Cd2Zn4STe5 (Cm) | PET-OMat-S (machine-learned potential) | unit-cell volume (24 atoms): 720.3 Å³ | volume per atom: 30.01 Å³
Ca2RuPbO6 (P4/mmm) | MACE-MPA-0 (machine-learned potential) | unit cell volume (10 atoms): 138.2 Å³
Mo3 N4 Ru1 (No. 187) | GGA-PBEsol | unit cell volume (Z = 1): 79.00 Å³
inverse spinel NiIn₂S₄ (No. 74) | GGA-PBE | cell volume: 595.0 Å³ | number of atoms in the cell: 28
hexagonal ZnTiO₃ | r2SCAN+U | conventional cell volume (hexagonal axes, Z = 6): 309.9 Å³
Na2UBr6 (P-31m) | r2SCAN+rVV10 | volume of the unit cell (Z = 1): 288.0 Å³
rock-salt CaTe (Fm-3m) | GGA-PBEsol | conventional cell volume (Z = 4): 249.8 Å³ | volume per atom: 31.23 Å³
Mn1 P2 W1 (No. 194) | r²SCAN (remark: doubtful) | unit cell volume: 110.8 Å³ | number of atoms in the cell: 8
Cu1 In2 Na1 S4 (No. 121) | GGA-PBEsol | cell volume V (16 atoms): 372.5 Å³
La1 Ni4 Sn2 (No. 136) | r²SCAN | volume of the conventional unit cell (Z = 2): 240.8 Å³
Ir1 O5 W1 (No. 38) | GGA-PBEsol | unit cell volume (14 atoms): 181.1 Å³ | volume per atom: 12.93 Å³
beta-MnO₂ (No. 136) | r²SCAN | cell volume V: 54.96 Å³ | number of atoms in the cell: 6